First-principles data

crystal & space group & case & theory & result \\
\hline
orthorhombic MoCaO3 & - & Ca 2p core level, reference: calcium, in space group 225 & r²SCAN & core-electron binding energy (CEBE) measured from the VB top 346.26 eV; core-level shift (CLS) 0.06 eV; core-level binding energy shift due to initial-state effects -1.91 eV; core-hole screening contribution to the binding energy shift 1.97 eV \\
CaAl2Si2-type Mg2BaAs2 & - & As 3d core level, reference: arsenic, in space group 166 & r²SCAN & core-electron binding energy (CEBE) measured from the VB top 39.35 eV; core-level shift (CLS) -2.35 eV; core-level binding energy shift due to initial-state effects -2.86 eV; core-hole screening contribution to the binding energy shift 0.51 eV \\
monoclinic ordered Sc0.125Ga0.875N & No. 8 & N 1s core level, reference: TiN, in space group 225 & r²SCAN & core-electron binding energy (CEBE) measured from the VB top 395.21 eV; core-level shift (CLS) -1.96 eV; core-level binding energy shift due to initial-state effects -2.78 eV; core-hole screening contribution to the binding energy shift 0.82 eV \\
hexagonal ordered W0.875Mo0.125Se2 & No. 187 & Mo 3d5/2 core level & HSE & core-electron binding energy (CEBE) measured from the VB top 227.11 eV \\
monoclinic ThTl3Br7 & No. 8 & Br 3d5/2 core level & HSE & core-electron binding energy (CEBE) measured from the VB top 66.23 eV \\
cubic ordered Mg0.125Cd0.875Te & No. 216 & Cd 3d5/2 core level & HSE & core-electron binding energy (CEBE) measured from the VB top 402.07 eV \\
orthorhombic CoBaOS & No. 63 & O 1s core level, reference: IrO2, in space group 136 & r²SCAN & core-electron binding energy (CEBE) measured from the VB top 529.14 eV; core-level shift (CLS) -0.86 eV; core-level binding energy shift due to initial-state effects -1.59 eV; core-hole screening contribution to the binding energy shift 0.73 eV \\
skippenite (Bi2TeSe2) & R-3m & Bi 4f core level, reference: bismuth, in space group 166 & r²SCAN & core-electron binding energy (CEBE) measured from the VB top 157.49 eV; core-level shift (CLS) 0.49 eV; core-level binding energy shift due to initial-state effects 0.27 eV; core-hole screening contribution to the binding energy shift 0.22 eV \\
AlScO3 perovskite & No. 62 & Sc 2p core level, reference: scandium, in space group 194 & r²SCAN & core-electron binding energy (CEBE) measured from the VB top 398.78 eV; core-level shift (CLS) 0.48 eV; core-level binding energy shift due to initial-state effects -2.06 eV; core-hole screening contribution to the binding energy shift 2.54 eV \\
orthorhombic Cu2AgPS4 & No. 31 & Cu 2p core level, reference: copper, in space group 225 & r²SCAN & core-electron binding energy (CEBE) measured from the VB top 932.46 eV; core-level shift (CLS) -0.24 eV; core-level binding energy shift due to initial-state effects -1.21 eV; core-hole screening contribution to the binding energy shift 0.97 eV \\
Sr7Hf(BO3)6 & R-3 & B 1s core level, reference: ZrB2, in space group 191 & r²SCAN & core-electron binding energy (CEBE) measured from the VB top 188.86 eV; core-level shift (CLS) 0.96 eV; core-level binding energy shift due to initial-state effects -1.99 eV; core-hole screening contribution to the binding energy shift 2.95 eV \\
fergusonite LaNbO4 & C2/c & O 1s core level & HSE & core-electron binding energy (CEBE) measured from the VB top 526.28 eV \\
hexagonal Ge3Sb2O9 & No. 176 & Sb 3d core level, reference: antimony, in space group 166 & r²SCAN & core-electron binding energy (CEBE) measured from the VB top 528.81 eV; core-level shift (CLS) 0.61 eV; core-level binding energy shift due to initial-state effects -1.47 eV; core-hole screening contribution to the binding energy shift 2.08 eV \\
monoclinic ScY7O12 & No. 15 & Sc 2p core level, reference: scandium, in space group 194 & r²SCAN & core-electron binding energy (CEBE) measured from the VB top 398.71 eV; core-level shift (CLS) 0.41 eV; core-level binding energy shift due to initial-state effects -2.26 eV; core-hole screening contribution to the binding energy shift 2.67 eV \\
sillenite-type Bi12GeO20 & - & Ge 3d core level, reference: germanium, in space group 227 & r²SCAN & core-electron binding energy (CEBE) measured from the VB top 28.12 eV; core-level shift (CLS) -1.24 eV; core-level binding energy shift due to initial-state effects -1.96 eV; core-hole screening contribution to the binding energy shift 0.72 eV \\
orthorhombic AgTmSe2 & No. 19 & Ag 3d core level, reference: silver, in space group 225 & r²SCAN & core-electron binding energy (CEBE) measured from the VB top 367.82 eV; core-level shift (CLS) -0.48 eV; core-level binding energy shift due to initial-state effects -1.38 eV; core-hole screening contribution to the binding energy shift 0.90 eV \\
alpha-AgSbS2 & C2/c & S 2p core level, reference: 2H-TaS2, in space group 194 & r²SCAN & core-electron binding energy (CEBE) measured from the VB top 161.07 eV; core-level shift (CLS) 0.26 eV; core-level binding energy shift due to initial-state effects 0.05 eV; core-hole screening contribution to the binding energy shift 0.21 eV \\
cubic ordered InAs0.25P0.75 & No. 215 & As 3d core level, reference: arsenic, in space group 166 & r²SCAN & core-electron binding energy (CEBE) measured from the VB top 40.01 eV; core-level shift (CLS) -1.69 eV; core-level binding energy shift due to initial-state effects -1.93 eV; core-hole screening contribution to the binding energy shift 0.25 eV \\
monoclinic Zn2CdS3 & No. 9 & Zn 2p core level, reference: zinc, in space group 194 & r²SCAN & core-electron binding energy (CEBE) measured from the VB top 1020.88 eV; core-level shift (CLS) -0.92 eV; core-level binding energy shift due to initial-state effects -2.16 eV; core-hole screening contribution to the binding energy shift 1.24 eV \\
orthorhombic Zn2SiO5 & No. 44 & Si 2p core level, reference: silicon, in space group 227 & r²SCAN & core-electron binding energy (CEBE) measured from the VB top 100.52 eV; core-level shift (CLS) 1.73 eV; core-level binding energy shift due to initial-state effects -0.60 eV; core-hole screening contribution to the binding energy shift 2.33 eV \\
BaZn2Si2O7 & Cmcm & Zn 2p core level, reference: zinc, in space group 194 & r²SCAN & core-electron binding energy (CEBE) measured from the VB top 1019.75 eV; core-level shift (CLS) -2.05 eV; core-level binding energy shift due to initial-state effects -4.63 eV; core-hole screening contribution to the binding energy shift 2.58 eV \\
triclinic V2Ca2O7 & No. 2 & O 1s core level & HSE & core-electron binding energy (CEBE) measured from the VB top 526.35 eV \\
monoclinic Al2InSb3 & No. 9 & Sb 3d core level, reference: antimony, in space group 166 & r²SCAN & core-electron binding energy (CEBE) measured from the VB top 527.40 eV; core-level shift (CLS) -0.80 eV; core-level binding energy shift due to initial-state effects -1.28 eV; core-hole screening contribution to the binding energy shift 0.48 eV \\
ilmenite-type TiZnO3 & - & Ti 2p3/2 core level & HSE & core-electron binding energy (CEBE) measured from the VB top 454.92 eV \\